{"compound": "NbSiAs", "space_group": "P4/nmm", "method": "PBE", "unit-cell volume [Å³]": 97.95, "number of atoms in the cell": 6}
{"compound": "CrHf₃N₅", "space_group": "Cm", "method": "r2SCAN", "unit cell volume (54 atoms) [Å³]": 619.9}